Compound & Space group & System & Functional & Cubic anharmonic force as a percentage of the harmonic force at classical thermal displacements \\
\hline
NiPt(CN)6 & Fm-3m & at 300 K & DFT-r2SCAN & 13 \\